| crystal | symmetry | system | theory | remark | result | measured |
|---|---|---|---|---|---|---|
| A-Nd2O3 (01-12) | - | - | r²SCAN+rVV10 | - | surface energy σ 1.27 J m-2 | - |
| SrPt2Ga2 | I4/mmm, #139 | - | r²SCAN | - | Im ε_inter at ħω = 3 eV 6.4; Im ε_inter at ħω = 5 eV 5.3 | - |
| CsGaHP3O10 | P2/c | - | r²SCAN | - | mean atoms-in-molecules (AIM) basin volume for Cs 37.2 Å3; mean atoms-in-molecules (AIM) basin volume for Ga 6.6 Å3; mean atoms-in-molecules (AIM) basin volume for H 1.1 Å3; mean atoms-in-molecules (AIM) basin volume for P 2.8 Å3; mean atoms-in-molecules (AIM) basin volume for O 16.5 Å3 | - |
| Ba2TlSbO6 | I4/m | at 12 GPa | HSE | - | frequency of the lowest Γ-point optical mode (negative values denote imaginary frequencies) 60.26 cm^-1 | - |
| ordered Ga0.875Al0.125As0.25Sb0.75 | R3m, #160 | - | GGA-PBEsol | - | formation energy from the elements -0.15 eV per atom | - |
| Li4Ni3SnO8 | C2/m, #12 | - | r²SCAN+U | - | total magnetic moment per atom 0.25 μB per atom | - |
| KN3O4 | P2_1/c, #14 | - | HSE | - | calculated band-gap energy 4.51 eV | - |
| Y3S2 | R-3m | - | r²SCAN | - | N_4d(EF) of Y in states/(eV·Y atom) 0.49; N_3p(EF) of S in states/(eV·S atom) 0.046 | - |
| MgCrF4 | C2/c, #15 | - | r²SCAN+U shifted to the HSE06 gap | - | E_onset (direct absorption, α = 1/μm) 4.84 eV; calculated onset–gap separation (E_onset − E_gap) 0.30 eV; E_onset (direct absorption, α = 10/μm) 9.18 eV; direct absorption coefficient at 589 nm 0.00 per μm; ideal solar cell efficiency for a 0.5 μm thick absorber with direct absorption only 0.0 % | - |
| La2SeS2 | Cmc2_1, #36 | - | r²SCAN+rVV10 | - | calculated band-gap energy 0.91 eV | - |
| B4N3As | P3m1, #156 | (0001) in-plane biaxial strain of +2.4% | r²SCAN | - | basal-plane ρe-ph at room temperature 55.73 μΩ·cm; c-axis resistivity due to electron-phonon scattering at room temperature 128.4 μΩ·cm; electronic MFP λe (T = 300 K) 7.811 nm | - |
| RhCu2Au | P4/mmm, #123 | - | r²SCAN | metallic, and in good metals electrons carry most of the heat | bulk/shear modulus ratio 4.51; longitudinal sound velocity 4.23 km s⁻¹; S-wave velocity VS 1.75 km s⁻¹; average speed of sound 1.98 km s⁻¹; Debye temp. 247 K; κ_min 0.76 W m-1 K-1 | - |
| Sr2Pd4P3 | I-4m2, #119 | Cl-for-P substitution (4-fold site), sublattice concentration 1/15 | WC | - | DOS near EF (about ±0.4 eV) 0.401 states/eV per atom | - |
| NiPdF5 | P-1 | - | r²SCAN+U | - | elastic constant C24 10.1 GPa; elastic constant C25 0.1 GPa; elastic constant C26 14.7 GPa; elastic constant C34 3.1 GPa; elastic constant C35 -5.3 GPa; elastic constant C36 14.8 GPa | - |
| NaAgPbCl4 | Imma | - | HSE | - | calculated smallest direct gap 4.38 eV; calculated band gap with SOC 3.77 eV; calculated SOC-corrected minimum direct gap 3.93 eV | - |
| Ag2Au7Ga2 | Immm, #71 | - | r²SCAN | - | CIE 1976 lightness 89; redness (a*) 0.00; yellowness (b*) 10; chroma in the CIE L*a*b* colour space 10 | - |
| Bi2GeO5 | Cmc21 | (110) surface, ending in Bi over O and O | r²SCAN | - | surface energy σ 0.74 J m-2 | - |
| Mg2SnO4 | Pbam, #55 | - | HSE | - | calculated smallest direct gap 4.75 eV; calculated band gap with SOC 4.70 eV; calculated SOC-corrected minimum direct gap 4.75 eV | - |
| LaNbSi3 | P63/mmc | wavelength: 633, thickness: 10 | GGA-PBEsol | - | average 400–700 nm optical absorption per particle volume for a small spherical nanoparticle in water 8.9 μm² per μm³; average 700–1350 nm optical absorption per particle volume for a small spherical nanoparticle in water 3.9 μm² per μm³; avg. imaginary dielectric constant from band-to-band transitions (800–2500 nm) 22.7 | - |
| Mn2PS6 | P-31m | at 600 K | r²SCAN+rVV10 | - | intragranular κ_lat along the a axis (grain size 100 nm) 16 W m-1 K-1; b-axis lattice thermal conductivity of a single 100 nm grain 16 W m-1 K-1; intragrain lattice thermal conductivity along c for a grain size of 100 nm 0.74 W m-1 K-1 | - |
| Sc4Pd2AuGa | R-3m, #166 | Sn-for-Ga substitution, sublattice concentration 1/4 | r²SCAN | - | DOS near EF (about ±0.4 eV) 0.663 states/eV per atom | - |
| TiTa5Fe6 | Immm | - | r²SCAN | - | plasma energy ħω_p 4.50 eV; rms electron group velocity at EF 4.25 ×10⁵ m/s; figure of merit ρ0λ 10.9 ×10⁻¹⁶ Ω m²; ωp,min 4.38 eV; largest intraband plasma frequency 4.66 eV; ρλ product along the best axis 10.1 ×10⁻¹⁶ Ω m² | - |
| colquiriite LiCaAlF6 | - | - | optB86b-vdW | - | isotropic shear modulus 38.2 GPa; polycrystalline Young's modulus E 97.2 GPa; Poisson coefficient ν in the isotropic approximation 0.272; second-order elastic constant C11 120 GPa; second-order elastic constant C12 42.5 GPa; second-order elastic constant C13 51.8 GPa | Young's modulus = 110 GPa (single crystal) |
| AgTe2Se3 | I4/mmm, #139 | - | r²SCAN+rVV10 | - | DOS at the Fermi level (SOC included) 0.45 per eV per atom | - |
| CaIn2Ge2 | P-3m1 | - | r²SCAN | - | magnitude of CQ(In) 88.5 MHz; highest NQR transition frequency for In 14.8 MHz; zz component of the Ge electric-field-gradient tensor in its principal axis system 0.57 ×10²¹ V/m²; (Vxx − Vyy)/Vzz at the Ge site 0.00; magnitude of CQ(Ge) 2.72 MHz; highest NQR transition frequency for Ge 0.454 MHz | - |
| C4H12CuN8 | P-1 | - | r²SCAN+rVV10 | - | energy above the hull (EAH) 261 meV per atom; E_coh 4.05 eV per atom; ρ_calc 1.81 g/cc | - |
| CoAuBi3 | P2_1/m, #11 | - | r²SCAN | - | frequency of the lowest Γ-point optical mode (negative values denote imaginary frequencies) 28.23 cm^-1 | - |
| ScLaAgCu | F-43m, #216 | - | GGA-PBEsol | - | frequency of the lowest Γ-point optical mode (negative values denote imaginary frequencies) 54.48 cm^-1 | - |
| Mg2Ni3Cu | R-3m, #166 | - | r²SCAN | - | elastic constant C11 217 GPa; elastic constant C12 92.6 GPa; elastic constant C13 80.6 GPa; elastic constant C33 222 GPa; elastic constant C44 59.3 GPa; elastic constant C14 12.6 GPa | - |
| Fr2Pt3S4 | Fmmm | - | HSE | - | calculated band-gap energy 2.62 eV | - |
| Pt2B | - | (10-11)-oriented slab, roughly 10 angstroms thick | GGA-PBEsol | - | WF 5.19 eV | - |
| non-crystalline silicon germanium phosphorus oxide (Si0.8Ge0.12P0.08O2.04) | - | - | r²SCAN+rVV10 | a learned potential made the glass; the cells have voids | minimum thermal conductivity at room temperature (Cahill-Pohl model) 0.96 W m-1 K-1; Cahill-Pohl lower limit to the thermal conductivity at high T 1.1 W m-1 K-1; vL 5.38 km s⁻¹; transverse sound velocity 3.28 km s⁻¹ | - |